Computed values

| crystal | space group | theory | result |
|---|---|---|---|
| Nb<sub>2</sub>O<sub>5</sub> | #59 | r²SCAN+rVV10 | unit cell volume (Z = 2) 195.0 Å³ |
| Ni6Al5Si | Cmmm | r²SCAN | unit cell volume (Z = 2) 277.4 Å³; volume per atom 11.56 Å³ |
| Ga3AlP3Sb | Amm2 | vdW-DF2 | unit cell volume 399.7 Å³; number of formula units Z 2 |
| InP | - | PBE+D3(BJ) | unit cell volume 206.7 Å³; number of atoms in the cell 8 |
| Sb2Ga2PAs3 | Pmm2 | r²SCAN | unit cell volume 216.0 Å³; number of atoms in the cell 8 |
| KLi<sub>4</sub>Rb<sub>3</sub>Te<sub>4</sub> | #25 | GGA-PBEsol | unit cell volume 370.6 Å³; number of formula units Z 1 |
| hexagonal GaP | - | HSE | unit cell volume 81.68 Å³; number of atoms in the cell 4 |
| F<sub>5</sub>OV<sub>2</sub> | #1 | r²SCAN+U | unit cell volume 100.1 Å³; number of formula units Z 1 |
| Ca3TeO6 | P21/c | HSE | unit cell volume (20 atoms) 259.6 Å³ |
| NbScSi | #129 | r²SCAN | unit cell volume 111.6 Å³; number of formula units Z 2; volume per atom 18.59 Å³ |
| Ba5SSe4 | Immm | r²SCAN | unit cell volume (20 atoms) 719.1 Å³ |
| ordered Mg<sub>0.25</sub>Hg<sub>0.75</sub>Te | #115 | r²SCAN | unit cell volume 280.7 Å³; number of atoms in the cell 8 |